We ran PET-OMat-S (machine-learned potential) on CNNbTa [Pmma] and found that its volume of the unit cell (Z = 2) is 88.28 Å³ and its volume per atom is 11.04 Å³.